Calculated properties

Q: What does r²SCAN give for the Ni3Si/Si(111) interface, with Ge segregation?
A: The interfacial energy σ is 0.60 J m⁻².

Q: What does r²SCAN give for the Ni2Si/AlSb(110) interface?
A: The interfacial energy σ is 0.85 J m⁻².

Task: estimate the r²SCAN result for the Ti2AlC/AlAs(001) interface.
Answer: interfacial energy σ 0.51 J m⁻²

Q: What does r²SCAN give for the Ho/BP(110) interface?
A: The interfacial energy σ is -1.99 J m⁻².